DFT results

We ran DFT (r2SCAN) on the dilute limit of As doping in tetragonal Zr₅BN₄ [I4/m] and found that its heat of solution of As is 0.55 eV, its heat of solution of As at saturation is 3.22 eV and its change of volume by one atom of As is 15.9 Å³.